DFT results

[DFT-r2SCAN] YPdGa (space group P-62m), -2.4% biaxial strain in the (0001) plane: mean in-plane stress, positive in tension = -1.671 GPa